Simulation summary

| Formula | Space group | Case | Functional | Remark | Result |
|---|---|---|---|---|---|
| CaLaF5 | C2/c, monoclinic | - | r²SCAN | - | occupation n_5d per La atom 0.9; normalized first moment of the occupied La 5d projected density of states about the VBM -2.05 eV; occupation n_4f per La atom 0.2; normalized first moment of the occupied La 4f projected density of states about the VBM -1.25 eV; occupation n_2p per F atom 5.6; normalized first moment of the occupied F 2p projected density of states about the VBM -1.23 eV |
| NiAuBi3 | P21/m, monoclinic | +2.25% shear strain between [010] and [001] | GGA-PBEsol | - | density of states N(E) averaged over approximately EF ± 0.2 eV 0.451 states/eV per atom; ΔE vs. the undeformed cell 0.398 meV per atom; σ_shear 0.263 GPa |
| SrAg2GeSe2S2 | C2 | - | r²SCAN | - | single-crystal elastic constant C44 16.3 GPa; single-crystal elastic constant C55 19.7 GPa; single-crystal elastic constant C66 18.7 GPa; single-crystal elastic constant C15 -12.5 GPa; single-crystal elastic constant C25 -5.0 GPa; single-crystal elastic constant C35 -11.9 GPa |
| Rb2Mg3GeAs4 | C222, orthorhombic | - | r2SCAN+rVV10 | - | me* along a 0.31 m₀; electron m* (∥ c) 0.31 m₀; electron effective mass along the b axis 2.4 m₀ |
| C12H14N4O6 | P-1, triclinic | - | r2SCAN+rVV10 shifted to the HSE06 gap | - | long-wavelength refractive index 1.70; electronic dielectric constant 2.88; optical constant n at 589 nm 1.73; birefringence in the long-wavelength limit 0.250; Δn at 589 nm 0.281; Abbe number (νd) 25 |
| RbZn4P2As | P4/mmm, tetragonal | - | AM05 | - | volume per atom 20.8 A^3/atom |
| Dy2Co(SO4)2(TeO3)2 | P-1 | - | r2SCAN+U | - | shortest S–O distance 1.47 Å; shortest Te–O distance 1.88 Å; shortest Co–O distance 2.06 Å; shortest Dy–O distance 2.25 Å |
| InSnSb | P63mc, hexagonal | - | r²SCAN | - | softest optical mode frequency at q = 0 (negative if unstable) 46.13 cm^-1 |
| P63/mmc TiSe(10-10)/Fm-3m Au(111) interface | - | - | r2SCAN+rVV10 | - | work per unit area to separate the interface into two free surfaces 1.14 J/m^2; shortest interatomic distance across the interface 2.61 Å; ΔΦ (TiSe relative to Au) -1.27 eV |
| Nb2Ru3Ga | P4/mmm, tetragonal | - | r²SCAN | - | Nb 4d projected DOS at the Fermi level (states/eV per Nb atom) 1.11; Ru 4d projected DOS at the Fermi level (states/eV per Ru atom) 0.65; Ga 4s projected DOS at the Fermi level (states/eV per Ga atom) 0.055; Ga 4p projected DOS at the Fermi level (states/eV per Ga atom) 0.049 |
| Hf2MnRh | P4/mmm, tetragonal | -1.6% uniaxial strain along [110] | GGA-PBEsol | - | density of states N(E) averaged over approximately EF ± 0.2 eV 0.292 states/eV per atom; Fermi-surface average of vF 3.804 10⁵ m/s; ΔE vs. the undeformed cell 2.541 meV per atom; uniaxial tensile stress (negative in compression) -3.186 GPa |
| Zr3NiO | Cmcm, orthorhombic | - | r²SCAN | metallic, and in good metals electrons carry most of the heat | electronic thermal conductivity κe at 300 K estimated using the Wiedemann-Franz law 11 W/mK; K/μ 2.16; longitudinal speed of sound 6.02 km/s; transverse sound velocity 3.22 km/s; mean sound speed 3.60 km/s; Debye temperature 425 K; κph,min 1.1 W/mK |